Ag6CdZn (Fm-3m) | PBEsol | αK_T (PBEsol, 300 K) 6.30 MPa/K
rock salt PbSe (Fm3̄m), -1.5% biaxial strain in the (111) plane, other dimensions held | SCAN | strain energy per atom 5.250 meV atom⁻¹ | average in-plane stress (σ_xx + σ_yy)/2 (tensile > 0) -1.936 GPa
Cs₂SbBrCl₄ (I4mm) | r2SCAN+rVV10 | net spin moment 0.0 μB per atom
WNiIr (Imm2), (013) surface, no spin | r2SCAN | surface energy σ 2.9 J m⁻²
Hg3Zn2(CN)4Cl2 (Cm) | r2SCAN | mean atomic volume 27 Å3/atom
NbDySr₂O₆ (P2₁/c) | r2SCAN (remark: without LO-TO splitting) | maximum zone-center phonon frequency (no LO-TO splitting) 785 cm^-1
SiGe (P6̄m2), -2.4% biaxial strain in the (10-10) plane | WC | strain energy per atom 15.07 meV atom⁻¹ | average in-plane stress (σ_xx + σ_yy)/2 (tensile > 0) -4.763 GPa
La₃AsTe₂ (P6₃/mmc) | r2SCAN | mean atomic volume 33 Å3/atom
Cr₂TlF₇ (C2/m) | r2SCAN+rVV10 | compression modulus 37 GPa
Bi₂Ca₂Ra₂O (Imm2) | r2SCAN+rVV10 | mean atomic volume 34 Å3/atom
KF (Fm3̄m) | PBEsol | CBM effective mass 0.54 m₀
Zr₂HIBr₅ (Amm2) | r2SCAN, from the Fermi surface | average Drude plasma frequency 1.85 eV
BaS₃ (P2₁2₁2) | r2SCAN, static, by perturbation theory | largest zero-frequency second-harmonic coefficient d for co-polarized fields 2.90 pm/V | powder-averaged static SHG coefficient 2.12 pm/V
Zn2STe (P-4m2), -1.5% biaxial strain in the (001) plane | PBEsol | lattice parameter along the a axis 3.991 Å | cell parameter along the c axis 5.788 Å | density 5.232 g/cc | mean nearest-neighbour distance 2.415 Å | distance from zinc to the closest atom in its first coordination shell 2.360 Å | maximum first-shell Zn–neighbour separation r_max 2.578 Å
Pb₂GaMg₆ (P6̄2m) | r2SCAN | mean atomic volume 23 Å3/atom
CdHgI₄ (Pban) | HSE06 | calculated minimum direct energy gap 2.40 eV | calculated fundamental gap including spin–orbit effects 2.06 eV